First-principles data

With DFT-r2SCAN, we obtain for orthorhombic ThLa2S5 in No. 62 (at 600 K) a lattice thermal conductivity (kL) of 1.3 W/mK, a lattice thermal conductivity κ_pure of isotopically pure material of 1.3 W/mK, a κ_lat (grain size 100 nm) of 1.1 W/mK, a lattice thermal diffusivity of 0.79 mm²/s, a ρc_v of 1.67 MJ/(m³ K) and a heat-capacity-weighted anharmonic phonon linewidth as a percentage of frequency of 4.7.